Task: estimate the r2SCAN+rVV10 result for K2Pb3C3O9F2 in #194.
Answer: n(C 2p) per atom summed over filled states 1.4, occupied C 2p band center relative to the valence band maximum -5.98 eV, n(O 2p) per atom summed over filled states 4.8, occupied O 2p band center relative to the valence band maximum -3.24 eV, n(F 2p) per atom summed over filled states 5.6 and occupied F 2p band center relative to the valence band maximum -3.41 eV

Task: estimate the r2SCAN+U result for CuPb2Li2B4O10 in #15.
Answer: n(Pb 6s) per atom summed over filled states 1.8, occupied Pb 6s band center relative to the valence band maximum -5.94 eV, n(Pb 6p) per atom summed over filled states 1.0, occupied Pb 6p band center relative to the valence band maximum -3.31 eV, n(Cu 3d) per atom summed over filled states 9.2 and occupied Cu 3d band center relative to the valence band maximum -3.37 eV

Task: estimate the DFT-r2SCAN result for Hf3InN2 in #194.
Answer: n(In 5s) per atom summed over filled states 1.1, centre of gravity of the occupied In 5s states with respect to the Fermi energy -5.74 eV, n(In 5p) per atom summed over filled states 2.2, centre of gravity of the occupied In 5p states with respect to the Fermi energy -3.00 eV, n(Hf 5d) per atom summed over filled states 2.6 and centre of gravity of the occupied Hf 5d states with respect to the Fermi energy -3.21 eV

Task: estimate the DFT-r2SCAN result for YCu4ZnGa2 in R-3m.
Answer: n(Ga 4s) per atom summed over filled states 1.3, centre of gravity of the occupied Ga 4s states with respect to the Fermi energy -6.92 eV, n(Ga 4p) per atom summed over filled states 2.9 and centre of gravity of the occupied Ga 4p states with respect to the Fermi energy -3.17 eV

Q: What does DFT-r2SCAN give for Ga4In7Sr3 in #12?
A: The n(Ga 4p) per atom summed over filled states is 2.4 and the centre of gravity of the occupied Ga 4p states with respect to the Fermi energy is -2.86 eV.

Q: What does DFT-r2SCAN give for Mg2ScPaN4 in P2/m?
A: The n(N 2p) per atom summed over filled states is 4.3 and the occupied N 2p band center relative to the valence band maximum is -2.33 eV.

Task: estimate the DFT-r2SCAN result for Ga2GeO4F2 in #62.
Answer: n(Ge 4p) per atom summed over filled states 0.9, occupied Ge 4p band center relative to the valence band maximum -3.83 eV, n(O 2p) per atom summed over filled states 5.0, occupied O 2p band center relative to the valence band maximum -2.24 eV, n(F 2p) per atom summed over filled states 5.5 and occupied F 2p band center relative to the valence band maximum -3.12 eV

Task: estimate the DFT-r2SCAN result for Zn6Mg6Sr in #71.
Answer: n(Zn 3d) per atom summed over filled states 10 and centre of gravity of the occupied Zn 3d states with respect to the Fermi energy -7.53 eV

Task: estimate the DFT-r2SCAN result for AlGa2V in #119.
Answer: n(Al 3p) per atom summed over filled states 2.1 and centre of gravity of the occupied Al 3p states with respect to the Fermi energy -4.60 eV

Task: estimate the DFT-r2SCAN result for HfPd2Zn in I4/mmm.
Answer: n(Hf 5d) per atom summed over filled states 3.1, centre of gravity of the occupied Hf 5d states with respect to the Fermi energy -3.20 eV, n(Pd 4d) per atom summed over filled states 9.3, centre of gravity of the occupied Pd 4d states with respect to the Fermi energy -4.14 eV, n(Zn 3d) per atom summed over filled states 9.9 and centre of gravity of the occupied Zn 3d states with respect to the Fermi energy -7.87 eV

Task: estimate the r2SCAN+rVV10 result for HgRb2PoS in #11.
Answer: n(S 3p) per atom summed over filled states 5.2 and occupied S 3p band center relative to the valence band maximum -1.24 eV

Task: estimate the r2SCAN+rVV10 result for BiBa6P2I3 in #12.
Answer: n(Ba 5p) per atom summed over filled states 6.0, occupied Ba 5p band center relative to the valence band maximum -13.48 eV, n(Bi 6s) per atom summed over filled states 1.8, occupied Bi 6s band center relative to the valence band maximum -9.16 eV, n(Bi 6p) per atom summed over filled states 5.0 and occupied Bi 6p band center relative to the valence band maximum -0.65 eV

Q: What does DFT-r2SCAN give for Zn11Eu in #141?
A: The n(Eu 5d) per atom summed over filled states is 2.9, the centre of gravity of the occupied Eu 5d states with respect to the Fermi energy is -2.79 eV, the n(Eu 4f) per atom summed over filled states is 6.8, the centre of gravity of the occupied Eu 4f states with respect to the Fermi energy is -0.38 eV, the n(Zn 3d) per atom summed over filled states is 10 and the centre of gravity of the occupied Zn 3d states with respect to the Fermi energy is -7.86 eV.

Task: estimate the r2SCAN+U result for PtCuAg2O4 in #10.
Answer: n(Ag 4d) per atom summed over filled states 9.8, occupied Ag 4d band center relative to the valence band maximum -3.49 eV, n(Cu 3d) per atom summed over filled states 9.2, occupied Cu 3d band center relative to the valence band maximum -4.01 eV, n(Pt 5d) per atom summed over filled states 7.6 and occupied Pt 5d band center relative to the valence band maximum -4.38 eV

Q: What does r2SCAN+rVV10 give for Bi2InKFr2 in #72?
A: The n(K 3p) per atom summed over filled states is 6.0, the occupied K 3p band center relative to the valence band maximum is -14.82 eV, the n(In 5s) per atom summed over filled states is 1.2, the occupied In 5s band center relative to the valence band maximum is -4.88 eV, the n(In 5p) per atom summed over filled states is 1.9 and the n(Bi 6s) per atom summed over filled states is 1.7.

Task: estimate the DFT-r2SCAN result for Zn5Mn in #65.
Answer: n(Mn 3d) per atom summed over filled states 5.9, centre of gravity of the occupied Mn 3d states with respect to the Fermi energy -2.83 eV, n(Zn 3d) per atom summed over filled states 10 and centre of gravity of the occupied Zn 3d states with respect to the Fermi energy -7.81 eV

Q: What does DFT-r2SCAN give for Sn3Pt4MgLa2 in #115?
A: The n(Sn 5s) per atom summed over filled states is 1.4, the centre of gravity of the occupied Sn 5s states with respect to the Fermi energy is -8.00 eV, the n(Sn 5p) per atom summed over filled states is 2.9 and the centre of gravity of the occupied Sn 5p states with respect to the Fermi energy is -3.30 eV.

Task: estimate the DFT-r2SCAN result for GaZnBa2 in #11.
Answer: n(Ga 4p) per atom summed over filled states 3.5 and centre of gravity of the occupied Ga 4p states with respect to the Fermi energy -1.49 eV

Q: What does DFT-r2SCAN give for PdRh8 in #139?
A: The n(Rh 4d) per atom summed over filled states is 8.1, the centre of gravity of the occupied Rh 4d states with respect to the Fermi energy is -3.10 eV, the n(Pd 4d) per atom summed over filled states is 9.1 and the centre of gravity of the occupied Pd 4d states with respect to the Fermi energy is -3.54 eV.

Task: estimate the DFT-r2SCAN result for ScSr2TeO6 in #148.
Answer: n(Sc 3d) per atom summed over filled states 1.3, centre of gravity of the occupied Sc 3d states with respect to the Fermi energy -5.20 eV, n(Te 5s) per atom summed over filled states 1.2, centre of gravity of the occupied Te 5s states with respect to the Fermi energy -9.97 eV, n(Te 5p) per atom summed over filled states 1.5 and centre of gravity of the occupied Te 5p states with respect to the Fermi energy -7.67 eV

Q: What does DFT-r2SCAN give for RuMgY2C in #123?
A: The n(Y 4d) per atom summed over filled states is 2.2, the centre of gravity of the occupied Y 4d states with respect to the Fermi energy is -1.93 eV, the n(Ru 4d) per atom summed over filled states is 7.2, the centre of gravity of the occupied Ru 4d states with respect to the Fermi energy is -2.43 eV, the n(C 2p) per atom summed over filled states is 3.3 and the centre of gravity of the occupied C 2p states with respect to the Fermi energy is -3.48 eV.

Task: estimate the DFT-r2SCAN result for Ga4IrSc5 in #123.
Answer: n(Ga 4p) per atom summed over filled states 2.4 and centre of gravity of the occupied Ga 4p states with respect to the Fermi energy -2.75 eV

Task: estimate the r2SCAN+U result for Mg3Fe3(AsO4)4 in P21/c.
Answer: n(Fe 3d) per atom summed over filled states 6.2, occupied Fe 3d band center relative to the valence band maximum -3.61 eV, n(As 4s) per atom summed over filled states 0.5, occupied As 4s band center relative to the valence band maximum -10.11 eV, n(As 4p) per atom summed over filled states 1.2 and occupied As 4p band center relative to the valence band maximum -6.35 eV

Task: estimate the DFT-r2SCAN result for Sr2Ga3 in Fdd2.
Answer: n(Ga 4s) per atom summed over filled states 1.3, centre of gravity of the occupied Ga 4s states with respect to the Fermi energy -5.80 eV, n(Ga 4p) per atom summed over filled states 2.5 and centre of gravity of the occupied Ga 4p states with respect to the Fermi energy -1.99 eV

Task: estimate the r2SCAN+rVV10 result for ZrGaRbBr6 in #163.
Answer: n(Br 4p) per atom summed over filled states 5.4 and occupied Br 4p band center relative to the valence band maximum -2.28 eV

Task: estimate the DFT-r2SCAN result for PdCoLa4 in #15.
Answer: n(La 5d) per atom summed over filled states 2.3, centre of gravity of the occupied La 5d states with respect to the Fermi energy -1.53 eV, n(La 4f) per atom summed over filled states 0.2, centre of gravity of the occupied La 4f states with respect to the Fermi energy -1.44 eV, n(Co 3d) per atom summed over filled states 7.9 and centre of gravity of the occupied Co 3d states with respect to the Fermi energy -1.81 eV

Task: estimate the DFT-r2SCAN result for La3Si6N11 in #100.
Answer: n(N 2p) per atom summed over filled states 4.4 and occupied N 2p band center relative to the valence band maximum -3.01 eV

Task: estimate the DFT-r2SCAN result for IrRh in #12.
Answer: n(Rh 4d) per atom summed over filled states 8.1, centre of gravity of the occupied Rh 4d states with respect to the Fermi energy -3.39 eV, n(Ir 5d) per atom summed over filled states 7.8 and centre of gravity of the occupied Ir 5d states with respect to the Fermi energy -3.93 eV

Q: What does r2SCAN+rVV10 give for C8H20S2Si2 in P-1?
A: The n(Si 3p) per atom summed over filled states is 1.9, the n(C 2p) per atom summed over filled states is 3.6, the occupied C 2p band center relative to the valence band maximum is -4.77 eV, the n(H 1s) per atom summed over filled states is 0.6, the occupied H 1s band center relative to the valence band maximum is -5.13 eV and the n(S 3p) per atom summed over filled states is 4.2.

Task: estimate the DFT-r2SCAN result for Pt4Mg4Si3 in #15.
Answer: n(Pt 5d) per atom summed over filled states 9.2, centre of gravity of the occupied Pt 5d states with respect to the Fermi energy -4.38 eV, n(Si 3p) per atom summed over filled states 3.4 and centre of gravity of the occupied Si 3p states with respect to the Fermi energy -4.32 eV

Task: estimate the DFT-r2SCAN result for Cu2YSe3 in #12.
Answer: n(Y 4d) per atom summed over filled states 1.9, n(Cu 3d) per atom summed over filled states 9.7, centre of gravity of the occupied Cu 3d states with respect to the Fermi energy -2.20 eV, n(Se 4p) per atom summed over filled states 4.7 and centre of gravity of the occupied Se 4p states with respect to the Fermi energy -2.76 eV

Q: What does DFT-r2SCAN give for IrYSi2 in #71?
A: The n(Y 4d) per atom summed over filled states is 2.2, the centre of gravity of the occupied Y 4d states with respect to the Fermi energy is -2.97 eV, the n(Ir 5d) per atom summed over filled states is 8.1, the centre of gravity of the occupied Ir 5d states with respect to the Fermi energy is -3.48 eV, the n(Si 3p) per atom summed over filled states is 2.8 and the centre of gravity of the occupied Si 3p states with respect to the Fermi energy is -3.58 eV.